First-principles data

1. YPd (space group Cmcm): r²SCAN+SOC volume of the unit cell (8 atoms) 178.2 Å³
2. indium(III) oxide (In2O3) (space group P2_1/m, No. 11): r²SCAN volume of the unit cell 243.6 Å³, number of atoms in the cell 20
3. CdYPd (space group P-62m, No. 189): SevenNet-0 (machine-learned potential) volume of the unit cell 199.1 Å³, number of formula units Z 3
4. Ca2Pt7ZnP3 (space group I-4m2, No. 119): r²SCAN volume of the unit cell 432.9 Å³, number of atoms in the cell 26, volume per atom 16.65 Å³
5. Li6Cu5AuAs2OCl2 (space group P4/mmm, No. 123): r²SCAN volume of the unit cell (Z = 1) 241.6 Å³
6. germanium carbide (GeC) (space group P-4m2, No. 115): PET-OMAD-S (machine-learned potential) (remark: doubtful: it relaxed to a cell whose proportions differ from the given one's by over 8%) volume of the unit cell 97.72 Å³, number of formula units Z 4, volume per atom 12.21 Å³
7. Ag3VTe4 (space group P-43m, No. 215): HSE06 volume of the unit cell (Z = 1) 274.1 Å³, volume per atom 34.27 Å³
8. Co3Zn (space group Pm-3m, No. 221): PBE volume of the unit cell 46.32 Å³, number of formula units Z 1
9. RbLiGa2S4 (space group I-4): GAM volume of the unit cell 400.9 Å³, number of formula units Z 2
10. Rb2HfIrO6 (space group Fm-3m, No. 225): r²SCAN volume of the unit cell 528.0 Å³, number of formula units Z 4, volume per atom 13.20 Å³
11. Bi2Sb4Se4Te5 (space group Cm, No. 8): PET-OMAD-S+D3(BJ) (machine-learned potential) volume of the unit cell (Z = 2) 842.3 Å³
12. PbZnBr2I2 (space group C2/m, No. 12): LDA+U volume of the unit cell 372.4 Å³, number of formula units Z 2
13. hexagonal diamond (carbon): r²SCAN volume of the unit cell (4 atoms) 22.62 Å³
14. LiBiO3 (space group R-3): r²SCAN volume of the unit cell (hexagonal axes) 372.9 Å³, number of atoms in the cell 30
15. LaPtGa6 (space group P4/mmm): r²SCAN volume of the unit cell 152.1 Å³, number of atoms in the cell 8
16. RbBiCl4 (space group P2/c): r²SCAN+rVV10 volume of the unit cell 384.8 Å³, number of atoms in the cell 12